Calculated properties

At the r²SCAN, against HSE06's band edges level, interstitial sodium in Bi2MoO6 (space group Aea2) shows a donor depth below Ec of 0.57 eV and a depth of the defect's deepest level from the nearer band edge of 0.57 eV.
At the r²SCAN, against HSE06's band edges level, interstitial Li in clinoenstatite (MgSiO3) (space group P21/c) shows a donor depth below Ec of 1.17 eV and a depth of the defect's deepest level from the nearer band edge of 1.17 eV.
At the r²SCAN, against HSE06's band edges level, a substitutional iron impurity at the aluminum site in ordered Ga0.25Al0.75N (space group Pm) shows a donor depth below Ec of 4.09 eV, an EA − EV of 3.57 eV, a depth of the defect's deepest level from the nearer band edge of 1.36 eV, a defect PL peak position of 2.99 eV and a classical carrier capture barrier ΔEb of 3.89 eV.
According to r²SCAN+rVV10, against HSE06's band edges, interstitial H in CdBe4Te5 (space group I-4) has a donor depth below Ec of 1.94 eV, an EA − EV of 0.91 eV, a depth of the defect's deepest level from the nearer band edge of 0.91 eV and a H⁺ interstitial formation energy at the valence band edge of 1.27 eV.
At the r²SCAN, against HSE06's band edges level, an oxygen vacancy in Bi3(Se2O5)(SeO3)3F (space group P21) shows a donor depth below Ec of 2.86 eV and a depth of the defect's deepest level from the nearer band edge of 2.03 eV.
At the r²SCAN, against HSE06's band edges level, an aluminum-on-copper antisite in CuAl3P2Se2 (space group P-4m2) shows a donor depth below Ec of 0.30 eV and a depth of the defect's deepest level from the nearer band edge of 0.30 eV.
According to r²SCAN, against HSE06's band edges, interstitial hydrogen in Be4PoTe3 (space group Pmn21) has a donor depth below Ec of 2.12 eV, an EA − EV of 0.55 eV, a depth of the defect's deepest level from the nearer band edge of 0.55 eV and a H⁺ interstitial formation energy at the valence band edge of 1.60 eV.
At the r²SCAN, against HSE06's band edges level, a substitutional silver impurity at the strontium site in Sr3MoO6 (space group R-3) shows a donor depth below Ec of 2.54 eV, an EA − EV of 1.77 eV and a depth of the defect's deepest level from the nearer band edge of 1.77 eV.
According to r²SCAN, against HSE06's band edges, interstitial H in LiNbO3-type ZnTiO3 (space group R3c) has a donor depth below Ec of 0.78 eV, an EA − EV of 3.98 eV, a depth of the defect's deepest level from the nearer band edge of 0.78 eV and an E_f(H_i⁺) at the VBM referenced to H2(g) of -1.79 eV.
According to r²SCAN, against HSE06's band edges, interstitial oxygen in wurtzite GaN has a donor depth below Ec of 2.04 eV, an EA − EV of 2.68 eV and a depth of the defect's deepest level from the nearer band edge of 1.16 eV.
At the r²SCAN, against HSE06's band edges level, Ni on Cu's site in Li6Cu4Be5Sn4SiS20 (space group I-4) shows a donor depth below Ec of 1.80 eV, an EA − EV of 2.41 eV, a depth of the defect's deepest level from the nearer band edge of 1.00 eV, a defect PL peak position of 1.53 eV and a classical carrier capture barrier ΔEb of 2.15 eV.
According to r²SCAN, against HSE06's band edges, a substitutional vanadium impurity at the hafnium site in HfTaN3 (space group Pnma) has a donor depth below Ec of 0.29 eV and a depth of the defect's deepest level from the nearer band edge of 0.24 eV.